First-principles data

Pr2Ru2O7 (space group Fd-3m), 99Ru Mössbauer spectrum
functional: r²SCAN
δ(Ru) relative to metallic Ru: -0.32 mm/s
electric quadrupole interaction parameter eQV_zz for ruthenium: -1.38 mm/s
electric field gradient Vzz at Ru: -17.8 ×10²¹ V/m²
asymmetry parameter of the electric field gradient at Ru: 0.04

zircon (ZrSiO4), nearest-neighbor La_Zr–P_Si pair
functional: HSE06
total magnetization for charge state q = +1: 1 μB
total magnetization for charge state q = 0: 0 μB
total magnetization for charge state q = -2: 0 μB

C13H10BrNO (space group P-1)
functional: r2SCAN+rVV10 shifted to the HSE06 gap
refractive index at 589 nm in a direction 15° from the b axis: 1.64
n (E ∥ a, λ = 589 nm): 1.92
principal refractive index at 589 nm (axis inclined 32° to c): 2.19

PrAgOSe (space group P4/nmm)
functional: r²SCAN
avg. Bader vol. (Ag): 19.1 Å3
avg. Bader vol. (Pr): 18.6 Å3
avg. Bader vol. (O): 13.4 Å3
avg. Bader vol. (Se): 28.1 Å3

thortveitite-type In2Ge2O7 (space group C2/m), +1.5% (001) biaxial strain
functional: r2SCAN+D3(BJ)
remark: without LO-TO splitting
highest-frequency Γ mode without LO–TO splitting: 1013 cm-1

Y2IrAl8 (space group P4/mmm)
functional: r²SCAN
avg. Bader vol. (Y): 15.5 Å3
avg. Bader vol. (Ir): 41.4 Å3
avg. Bader vol. (Al): 16.3 Å3

MgRh2B2 (space group I4/mmm)
functional: r²SCAN
B–B nearest-neighbor distance: 1.86 Å
nearest-neighbour Rh–B distance: 2.19 Å
nearest-neighbour Mg–Rh distance: 2.77 Å

F-43m InP(110) on P-43m Cu3NbSe4(110)
functional: r2SCAN+rVV10
work of separation: 0.853 J/m^2
shortest distance across the interface: 2.19 Å
dipole-induced potential shift at the interface: 0.159 eV

NaCa2Si3O8(OH) (space group P-1), Ca vacancy, site 2i at 0.36 0.42 0.15
functional: r2SCAN with HSE06 band edges
charge-state transition level (-2/-1) referenced to the VBM: 2.95 eV
charge-state transition level (-2/-1) under the CBM: 3.81 eV

CuSe2/6H-SiC(0001)
functional: r²SCAN
γ_int: 1.15 J/m^2

InPS4 (space group I-4), at 300 K
functional: r²SCAN
third- to second-order force ratio F3/F2 in percent at classical thermal displacements: 16
4ph percentage of the scattering rate of heat-carrying modes: 16
coherence contribution to lattice thermal conductivity in percent: 1

Ag3NbS2Te2 (space group C2)
functional: HSE06
min. optical phonon freq. at Γ (imag. as negative): 26.60 cm-1